DFT results

According to DFT (r2SCAN), ZnIrNb (P-62m, No. 189) has an average volume of niobium atoms by Bader partitioning of 13.4 Å³, an average volume of iridium atoms by Bader partitioning of 20.0 Å³ and an average volume of zinc atoms by Bader partitioning of 12.3 Å³.
According to DFT (r2SCAN), TiCdAg2S4 (I-42m, No. 121) has an average volume of silver atoms by Bader partitioning of 21.9 Å³, an average volume of cadmium atoms by Bader partitioning of 20.2 Å³, an average volume of titanium atoms by Bader partitioning of 10.6 Å³ and an average volume of sulfur atoms by Bader partitioning of 27.9 Å³.
At the r2SCAN+rVV10 level, C20H28AuS6 (P-1, No. 2) shows an average volume of gold atoms by Bader partitioning of 21.4 Å³, an average volume of carbon atoms by Bader partitioning of 9.2 Å³, an average volume of hydrogen atoms by Bader partitioning of 6.8 Å³ and an average volume of sulfur atoms by Bader partitioning of 25.3 Å³.
At the DFT (r2SCAN) level, La2Ni2Zn (C2/c) shows an average volume of lanthanum atoms by Bader partitioning of 22.9 Å³, an average volume of nickel atoms by Bader partitioning of 18.3 Å³ and an average volume of zinc atoms by Bader partitioning of 19.5 Å³.
According to r2SCAN+rVV10, C24H40FeN2O4 (P-1) has an average volume of nitrogen atoms by Bader partitioning of 13.8 Å³, an average volume of hydrogen atoms by Bader partitioning of 6.4 Å³, an average volume of iron atoms by Bader partitioning of 10.0 Å³, an average volume of carbon atoms by Bader partitioning of 9.1 Å³ and an average volume of oxygen atoms by Bader partitioning of 17.0 Å³.
At the DFT (r2SCAN) level, W2ZrB4 (Immm, No. 71) shows an average volume of zirconium atoms by Bader partitioning of 10.9 Å³, an average volume of tungsten atoms by Bader partitioning of 13.4 Å³ and an average volume of boron atoms by Bader partitioning of 8.5 Å³.
According to r2SCAN+rVV10, ordered Cs0.5Rb0.5YbP (P4mm, No. 99) has an average volume of cesium atoms by Bader partitioning of 40.7 Å³, an average volume of rubidium atoms by Bader partitioning of 31.5 Å³, an average volume of ytterbium atoms by Bader partitioning of 19.1 Å³ and an average volume of phosphorus atoms by Bader partitioning of 42.4 Å³.
According to r2SCAN+U, Cr2MnNa3O6 (C2/m, No. 12) has an average volume of sodium atoms by Bader partitioning of 7.5 Å³, an average volume of manganese atoms by Bader partitioning of 8.0 Å³, an average volume of chromium atoms by Bader partitioning of 7.8 Å³ and an average volume of oxygen atoms by Bader partitioning of 12.9 Å³.
According to DFT (r2SCAN), Rh4HfMg3 (P4/mmm, No. 123) has an average volume of magnesium atoms by Bader partitioning of 5.2 Å³, an average volume of hafnium atoms by Bader partitioning of 12.7 Å³ and an average volume of rhodium atoms by Bader partitioning of 23.5 Å³.
According to DFT (r2SCAN), AmAg3F8 (C2/m, No. 12) has an average volume of silver atoms by Bader partitioning of 17.5 Å³, an average volume of americium atoms by Bader partitioning of 15.4 Å³ and an average volume of fluorine atoms by Bader partitioning of 13.4 Å³.
According to DFT (r2SCAN), ReY2Ba3O9 (P-3m1, No. 164) has an average volume of barium atoms by Bader partitioning of 23.6 Å³, an average volume of yttrium atoms by Bader partitioning of 11.8 Å³, an average volume of rhenium atoms by Bader partitioning of 9.2 Å³ and an average volume of oxygen atoms by Bader partitioning of 14.2 Å³.
At the DFT (r2SCAN) level, ordered Mo3Ga0.5Al0.5 (Pm-3, No. 200) shows an average volume of molybdenum atoms by Bader partitioning of 16.4 Å³, an average volume of gallium atoms by Bader partitioning of 13.7 Å³ and an average volume of aluminum atoms by Bader partitioning of 8.5 Å³.
At the DFT (r2SCAN) level, thiospinel MnCo2S4 shows an average volume of cobalt atoms by Bader partitioning of 9.3 Å³, an average volume of manganese atoms by Bader partitioning of 13.4 Å³ and an average volume of sulfur atoms by Bader partitioning of 20.0 Å³.
According to r2SCAN+rVV10, Ce(H2PO2)3·H2O (P-1, No. 2) has an average volume of cerium atoms by Bader partitioning of 16.9 Å³, an average volume of hydrogen atoms by Bader partitioning of 8.2 Å³, an average volume of phosphorus atoms by Bader partitioning of 4.8 Å³ and an average volume of oxygen atoms by Bader partitioning of 16.6 Å³.
According to DFT (r2SCAN), Y8GeP3S4 (R-3m, No. 166) has an average volume of yttrium atoms by Bader partitioning of 15.3 Å³, an average volume of germanium atoms by Bader partitioning of 32.1 Å³, an average volume of phosphorus atoms by Bader partitioning of 30.3 Å³ and an average volume of sulfur atoms by Bader partitioning of 28.5 Å³.
At the DFT (r2SCAN) level, Sc3Ru2RhGa3 (P-62m) shows an average volume of scandium atoms by Bader partitioning of 10.6 Å³, an average volume of ruthenium atoms by Bader partitioning of 23.5 Å³, an average volume of rhodium atoms by Bader partitioning of 20.5 Å³ and an average volume of gallium atoms by Bader partitioning of 16.5 Å³.
According to DFT (r2SCAN), Hf3Fe4Ge2Si2 (Immm) has an average volume of hafnium atoms by Bader partitioning of 13.7 Å³, an average volume of iron atoms by Bader partitioning of 12.8 Å³, an average volume of germanium atoms by Bader partitioning of 19.8 Å³ and an average volume of silicon atoms by Bader partitioning of 15.3 Å³.
According to DFT (r2SCAN), KAcSnO4 (I4mm) has an average volume of potassium atoms by Bader partitioning of 17.2 Å³, an average volume of actinium atoms by Bader partitioning of 22.4 Å³, an average volume of tin atoms by Bader partitioning of 9.7 Å³ and an average volume of oxygen atoms by Bader partitioning of 14.6 Å³.
According to DFT (r2SCAN), Y3Cu2Ga3 (Cmcm) has an average volume of yttrium atoms by Bader partitioning of 16.6 Å³, an average volume of copper atoms by Bader partitioning of 19.4 Å³ and an average volume of gallium atoms by Bader partitioning of 23.9 Å³.
At the DFT (r2SCAN) level, Ga6ZnMg5 (Immm, No. 71) shows an average volume of magnesium atoms by Bader partitioning of 6.5 Å³, an average volume of zinc atoms by Bader partitioning of 19.1 Å³ and an average volume of gallium atoms by Bader partitioning of 27.3 Å³.
According to DFT (r2SCAN), Ga9Ni2Sr3 (Immm, No. 71) has an average volume of strontium atoms by Bader partitioning of 18.8 Å³, an average volume of nickel atoms by Bader partitioning of 16.7 Å³ and an average volume of gallium atoms by Bader partitioning of 21.0 Å³.
According to r2SCAN+rVV10, Au3Ba6IBr2 (C2/m, No. 12) has an average volume of barium atoms by Bader partitioning of 31.2 Å³, an average volume of gold atoms by Bader partitioning of 45.5 Å³, an average volume of iodine atoms by Bader partitioning of 52.3 Å³ and an average volume of bromine atoms by Bader partitioning of 44.6 Å³.
At the DFT (r2SCAN) level, In2AgMg8 (P4/mmm, No. 123) shows an average volume of magnesium atoms by Bader partitioning of 11.5 Å³, an average volume of silver atoms by Bader partitioning of 47.1 Å³ and an average volume of indium atoms by Bader partitioning of 53.4 Å³.
At the DFT (r2SCAN) level, Cu3NiSr2Sb4 (P-4m2, No. 115) shows an average volume of strontium atoms by Bader partitioning of 19.3 Å³, an average volume of nickel atoms by Bader partitioning of 16.7 Å³, an average volume of copper atoms by Bader partitioning of 16.6 Å³ and an average volume of antimony atoms by Bader partitioning of 28.8 Å³.